Crystal & Symmetry & Case & Functional & Remark & Result \\
\hline
R-3 ZnGeO3(0001) on P-3m1 CaZn2As2(0001) & - & - & r2SCAN+rVV10 with HSE06 band edges & - & band offset VBM(ZnGeO3) − VBM(CaZn2As2) -3.13 eV; band offset CBM(ZnGeO3) − CBM(CaZn2As2) 0.115 eV \\
WBaO4-II & - & C(O), 4e position (0.22, 0.73, 0.55), grown under conditions most conducive to this defect & r2SCAN with HSE06 band edges & further charges may be stable & defect formation energy at the valence band maximum (q = 0) 4.20 eV; defect formation energy at the valence band maximum (q = -1) 7.78 eV \\
Ru5MnSi4 & P4/mmm & - & hybrid DFT (HSE06) & not the ground state & volume per atom 12.6 Å^3/atom \\
Cu3Y2Ca & P4/mmm & - & DFT (r2SCAN) & metallic, and in good metals electrons carry most of the heat & Pugh ratio (K/G) 1.92; speed of longitudinal sound waves 4.36 km s⁻¹; transverse acoustic velocity 2.42 km s⁻¹; average sound speed v_avg 2.69 km s⁻¹; θ_D 289 K; glass limit of κ_lat 0.67 W/m-K \\